* Fe5Si (space group P-3m1), element: Fe: r2SCAN, contact part Fermi-contact part of the iron hyperfine field (HFF) 31.1 T